Calculated properties

SrYRu3Si3 (space group P4/nmm) | r²SCAN | magnetic moment 0.00 μB per formula unit